DFT results

Al2B3N5 [R3m] by SevenNet-0 (machine-learned potential) → unit cell volume (hexagonal axes, Z = 3) 233.1 Å³
Cd3SSeTe [Cm] by GGA-PBEsol → unit cell volume (Z = 2) 346.1 Å³
BaIrPtS5O [P1] by SevenNet-0 (machine-learned potential) → unit cell volume (9 atoms) 201.0 Å³, volume per atom 22.34 Å³
Mn5Fe2Se8 [P-42m] by r²SCAN → unit-cell volume (Z = 1) 372.8 Å³
BSb [F-43m] by r²SCAN+D3 → unit cell volume 142.7 Å³, number of atoms in the cell 8, volume per atom 17.84 Å³
Cs2TlI3 [Immm] by GGA-PBEsol → unit cell volume 603.8 Å³, number of atoms in the cell 12, volume per atom 50.32 Å³
ScCrVO7 [R3] by r²SCAN+U → volume of the conventional unit cell (hexagonal axes) 541.8 Å³, number of atoms in the cell 30, volume per atom 18.06 Å³
KLaHf2O6 [Pmm2] by SevenNet-0 (machine-learned potential) → conventional cell volume (10 atoms) 141.2 Å³
Mg2ScO3 [Immm] by r²SCAN → unit cell volume (Z = 2) 120.8 Å³
Y2O2S [P63/mmc] by r²SCAN → unit cell volume (10 atoms) 165.1 Å³, volume per atom 16.51 Å³
ordered Sr2Sb0.5As0.5 [P4/mmm] by GGA-PBEsol → unit cell volume 214.7 Å³, number of atoms in the cell 6
HMnO2 [Cmcm] by PET-OMat-S (machine-learned potential) → cell volume 148.0 Å³, number of atoms in the cell 16
SiF4 [I-43m] by r²SCAN+rVV10 → cell volume (10 atoms) 144.1 Å³
TiPt3 [P63/mmc] by r²SCAN → unit cell volume (Z = 2) 120.6 Å³
AcHgO6I [P312] by MACE-MPA-0 (machine-learned potential) → cell volume V 145.1 Å³, number of formula units Z 1, volume per atom 16.12 Å³
2H-SnS2 [P-3m1] by rev-vdW-DF2 → unit-cell volume 69.01 Å³, number of formula units Z 1, volume per atom 23.00 Å³
ordered Hf0.2Zr0.8S0.6Se1.4 [P3m1] by CHGNet 0.3.0+D3(BJ) (machine-learned potential) → volume of the unit cell 357.3 Å³, number of atoms in the cell 15
Tb2MgPt2 [P4/mbm] by r²SCAN → volume of the unit cell 220.6 Å³, number of formula units Z 2
KFeHgAs [P4/nmm] by r²SCAN → volume of the conventional unit cell 201.6 Å³, number of atoms in the cell 8
Sc3MgPtP5 [R3m] by r²SCAN+rVV10 → unit cell volume (hexagonal axes) 1105 Å³, number of atoms in the cell 60
Re2B [P63/mmc] by optB86b-vdW → cell volume V (6 atoms) 72.12 Å³
PdZrAs2 [P4/nmm] by r²SCAN+D3(BJ) → volume of the conventional unit cell (Z = 2) 138.5 Å³
CaMgLa4Zn6 [I4/mmm] by HSE03 → cell volume 611.6 Å³, number of atoms in the cell 24
ordered Tl3Si0.5Ge0.5F7 [Cmmm] by PET-OMat-S (machine-learned potential) → conventional cell volume (44 atoms) 795.2 Å³
vacancy-ordered double perovskite Cs2SnCl6 by MACE-MPA-0 (machine-learned potential) → volume of the conventional unit cell (Z = 4) 1247 Å³
Ti8Mo2Rh [C2/m] by r²SCAN → conventional cell volume 355.5 Å³, number of formula units Z 2, volume per atom 16.16 Å³
PbSnO3 [R-3] by r²SCAN (remark: doubtful) → unit cell volume (hexagonal axes, 30 atoms) 515.4 Å³, volume per atom 17.18 Å³
MoCr4In [F-43m] by HSE → unit cell volume (Z = 4) 315.9 Å³
NiO2 [Fd-3m] by GGA-PBE → volume of the unit cell (Z = 16) 508.0 Å³
rock-salt HgSe [Fm-3m] by DFT-LDA → conventional cell volume (8 atoms) 178.3 Å³
orthorhombic PtGe by SevenNet-0 (machine-learned potential) → unit-cell volume (8 atoms) 134.9 Å³
PtIn4 [P4/mmm] by r²SCAN → unit-cell volume (5 atoms) 124.1 Å³